Simulation summary

Crystal, Symmetry, System, Theory, Result, measured
YbNiGeF, P4/nmm, -, "PBEsol, harmonic", top-to-bottom frequency ratio of the lowest-lying gap in the PBEsol phonon spectrum (1 when there is no gap) 1; PBEsol zero-point energy 32.5 meV atom⁻¹; harmonic lattice entropy at 298 K from PBEsol phonons 134.8 J/(mol K), -
SrPdH3, Pm-3m, -, "r²SCAN, harmonic, at constant volume", harmonic heat capacity CV at 298 K (r2SCAN) 72.0 J/(mol K), -
YCuS2, P2_1/c, -, "a learned potential, harmonic, on a structure that the potential relaxed and DFT didn't", "ω_upper/ω_lower of the lowest phonon gap (MLIP, 1 if none) 1; zero-point vibrational energy (ZPVE) from a machine-learning interatomic potential 36.2 meV atom⁻¹; vibrational entropy at 298 K by a learned potential 122.4 J/(mol K)", -
V2C, P-3m1, "double counting: fixed, kelvin: 600", "PBEsol+DMFT at 600 K with a fixed double counting, paramagnetic", "DMFT-calculated electronic gap of the paramagnet 0.0 eV; effective mass enhancement from dynamical mean-field theory 1.2; DMFT Sommerfeld coefficient per mole of formula units 3.2 mJ/(mol K²); largest long-time local moment (z component, paramagnetic DMFT) 0.1 μ_B; maximum DMFT instantaneous local moment √⟨m_z²⟩ 1.77 μ_B", "VC0.5 (alloy, orthorhombic, Pbcn): band gap 0 eV (a metal, no gap), Sommerfeld coefficient 2.27 mJ/(mol K²)"